Computed values

When Nb on W's site in CaWO4 (I41/a) is calculated with r²SCAN with HSE06 band edges (remark: further charges may be stable), the transition level above valence band (0/-1) is 1.49 eV and the transition level below conduction band (0/-1) is 4.20 eV. We ran DD-RSH-CAM on the V_Cl defect in TaI2Cl3 (No. 2) (lattice site 2i, frac. coords [0.27, 0.0, 0.25]) (remark: further charges may be stable) and found that its transition level above valence band (+1/0) is 1.89 eV and its transition level below conduction band (+1/0) is 1.44 eV. When Sr_Hf-Sc_Hf in hafnium(IV) oxide (No. 29) is calculated with PBE0 (remark: the host may rearrange around Sc_Hf–Sr_Hf(+2); the host may rearrange around Sc_Hf–Sr_Hf(+1)), the transition level above valence band (+2/+1) is 0.75 eV. When the Pb_Bi defect in orthorhombic bismuth sulphide (4c site (0.01, 0.25, 0.17)) is calculated with r²SCAN+rVV10 with HSE06 band edges (remark: further charges may be stable), the transition level above valence band (+3/+1) is 0.40 eV, the transition level below conduction band (+3/+1) is 1.58 eV, the transition level above valence band (+1/-1) is 0.72 eV and the transition level below conduction band (+1/-1) is 1.27 eV. We ran r²SCAN with HSE06 band edges on the Al_Zn defect in AgZn3GaS5 (No. 1) (on the 1a site, fractional coordinates 0.5, 0.34, 1.0) and found that its transition level above valence band (+1/0) is 2.82 eV and its transition level below conduction band (+1/0) is 0.04 eV. When the As_Se defect in ScSiSe3 (No. 148) is calculated with r²SCAN+rVV10 with HSE06 band edges, the transition level above valence band (0/-1) is 1.06 eV and the transition level below conduction band (0/-1) is 0.97 eV. We ran DD-RSH-CAM on the V_P defect in CuPt-ordered InGaP2 (on the 3a site, fractional coordinates 0, 0, 0.62) and found that its transition level above valence band (+1/0) is 0.99 eV, its transition level below conduction band (+1/0) is 0.57 eV, its transition level above valence band (0/-1) is 1.09 eV and its transition level below conduction band (0/-1) is 0.48 eV. When Ni on V's site in Bi4V2O11 (P-1) is calculated with HSE06 (remark: further charges may be stable), the transition level above valence band (+2/0) is 0.73 eV, the transition level below conduction band (+2/0) is 2.57 eV, the transition level above valence band (0/-2) is 1.43 eV, the transition level below conduction band (0/-2) is 1.87 eV, the transition level above valence band (-2/-3) is 1.45 eV and the transition level below conduction band (-2/-3) is 1.85 eV. When Al on C's site in C22H14 (P21) (site 2a at 0.45 0.62 0.85) is calculated with HSE06, the transition level above valence band (+1/0) is 0.02 eV, the transition level below conduction band (+1/0) is 2.94 eV, the transition level above valence band (0/-1) is 2.01 eV and the transition level below conduction band (0/-1) is 0.95 eV. When the F_S defect in CuInSiS4 (No. 82) is calculated with HSE06, the transition level above valence band (+1/0) is 1.81 eV, the transition level below conduction band (+1/0) is 0.91 eV, the transition level above valence band (0/-1) is 2.03 eV and the transition level below conduction band (0/-1) is 0.69 eV. When the Sr_Ag defect in AgBiF4 (No. 123) is calculated with HSE06, the transition level above valence band (+1/0) is 3.81 eV and the transition level below conduction band (+1/0) is 0.00 eV. When the H_i defect in Ca4As3 (No. 55) is calculated with r²SCAN+rVV10 with HSE06 band edges, the transition level above valence band (+1/-1) is 0.74 eV and the transition level below conduction band (+1/-1) is 0.38 eV. We ran r²SCAN+rVV10 with HSE06 band edges on the Li_i defect in rock-salt strontium monotelluride and found that its transition level above valence band (+1/0) is 2.40 eV and its transition level below conduction band (+1/0) is 0.05 eV. When the Gd_Ag defect in BaAg2S2 (No. 164) is calculated with r²SCAN with HSE06 band edges (remark: further charges may be stable; 4f levels left out), the transition level above valence band (+2/+1) is 1.91 eV, the transition level below conduction band (+2/+1) is 0.05 eV, the transition level above valence band (+1/0) is 1.95 eV and the transition level below conduction band (+1/0) is 0.01 eV. When the Tm_Sr defect in double perovskite Sr2ScSbO6 (No. 14) is calculated with HSE06 (remark: 4f levels left out), the transition level above valence band (+1/-1) is 4.57 eV and the transition level below conduction band (+1/-1) is 1.13 eV. When interstitial Mg in Al7BN8 (Cm) is calculated with DD-RSH-CAM, the transition level above valence band (+2/+1) is 3.61 eV and the transition level below conduction band (+2/+1) is 2.36 eV. When Co on Li's site in Li3BO3 (P21/c) (site 4e at 0.01 0.23 0.48) is calculated with r²SCAN with HSE06 band edges, the transition level above valence band (-1/-2) is 6.64 eV and the transition level below conduction band (-1/-2) is 0.63 eV. When vanadium replacing Zn in ZnBeSe2 (No. 122) is calculated with HSE06, the transition level above valence band (+1/0) is 1.24 eV, the transition level below conduction band (+1/0) is 2.37 eV, the transition level above valence band (0/-1) is 3.20 eV and the transition level below conduction band (0/-1) is 0.41 eV. When the O_Sb defect in Cd2Sn2SbP3 (No. 5) is calculated with r²SCAN+rVV10 with HSE06 band edges, the transition level above valence band (+1/-1) is 0.60 eV and the transition level below conduction band (+1/-1) is 0.21 eV. We ran r²SCAN with HSE06 band edges on the Mg_Si defect in high-pressure clinoenstatite (magnesium metasilicate) (No. 15) and found that its transition level above valence band (+2/+1) is 0.28 eV, its transition level below conduction band (+2/+1) is 6.36 eV, its transition level above valence band (-1/-2) is 3.01 eV and its transition level below conduction band (-1/-2) is 3.63 eV. When the In_Si defect in Hf16.67O66.67Si16.67 glass (arithmetic mean over sites) is calculated with r2SCAN (remark: the same calculation in HSE06 failed its lab check; a learned potential made the glass), the transition level above valence band (0/-1) is 0.56 eV, the transition level above valence band (-1/-2) is 3.86 eV, the transition level above valence band (-2/-3) is 3.60 eV and the transition level above valence band (-1/-3) is 3.73 eV. When F on O's site in cristobalite-type BAsO4 (I-4) is calculated with HSE06, the transition level above valence band (+1/-1) is 3.98 eV and the transition level below conduction band (+1/-1) is 2.88 eV. When the V_O defect in α-silver gallate (No. 166) is calculated with DD-RSH-CAM (remark: further charges may be stable), the transition level above valence band (+2/+1) is 1.43 eV, the transition level below conduction band (+2/+1) is 1.21 eV, the transition level above valence band (+1/0) is 1.97 eV and the transition level below conduction band (+1/0) is 0.66 eV. We ran r²SCAN+rVV10 with HSE06 band edges on the V_Sb defect in InAl2Sb3 (No. 9) (on the 4a site, fractional coordinates 0.13, 0.09, 0.39) and found that its transition level above valence band (+1/0) is 0.45 eV, its transition level below conduction band (+1/0) is 1.17 eV, its transition level above valence band (0/-1) is 0.45 eV, its transition level below conduction band (0/-1) is 1.17 eV, its transition level above valence band (-1/-2) is 1.21 eV and its transition level below conduction band (-1/-2) is 0.41 eV. When Si on N's site in Ba5Si2N6 (P212121) (site 4a at 0.14 0.56 0.56) is calculated with HSE06 (remark: further charges may be stable), the transition level above valence band (+3/+2) is 0.62 eV, the transition level below conduction band (+3/+2) is 1.86 eV, the transition level above valence band (+2/+1) is 0.99 eV, the transition level below conduction band (+2/+1) is 1.48 eV, the transition level above valence band (+1/-1) is 1.43 eV and the transition level below conduction band (+1/-1) is 1.05 eV. When the H_i defect in BaSrZn2O2Se2 (No. 156) is calculated with HSE06, the transition level above valence band (+1/-1) is 2.64 eV and the transition level below conduction band (+1/-1) is 0.49 eV. When the La_Ba defect in Ba2CaAl2P4 (No. 12) is calculated with HSE06, the transition level above valence band (+1/0) is 1.00 eV and the transition level below conduction band (+1/0) is 0.02 eV. We ran r²SCAN with HSE06 band edges on the Sr_Ag defect in TbErAg2Se4 (No. 35) (remark: 4f levels left out) and found that its transition level above valence band (+1/0) is 1.80 eV and its transition level below conduction band (+1/0) is 0.02 eV. When Ca on La's site in La(CO3)F (P-62m) is calculated with HSE06 (remark: further charges may be stable; The perfect crystal gains by a distortion that a defect or a carrier set off in another calculation, so it is probably unstable at 0 K, and these numbers are for the undistorted form), the transition level above valence band (0/-1) is 0.64 eV and the transition level below conduction band (0/-1) is 6.20 eV. When the V_W defect in WMoTe2Se2 (No. 187) is calculated with HSE06 (remark: further charges may be stable), the transition level above valence band (-1/-2) is 0.76 eV and the transition level below conduction band (-1/-2) is 0.30 eV. When the V_O defect in 2H-silver aluminium oxide is calculated with r²SCAN with HSE06 band edges (remark: further charges may be stable), the transition level above valence band (+2/+1) is 1.22 eV, the transition level below conduction band (+2/+1) is 1.63 eV, the transition level above valence band (+1/0) is 1.68 eV and the transition level below conduction band (+1/0) is 1.16 eV. We ran r²SCAN+rVV10 with HSE06 band edges on the Al_Si defect in Cu2SiTe3 (No. 9) and found that its transition level above valence band (0/-1) is 0.03 eV and its transition level below conduction band (0/-1) is 0.84 eV.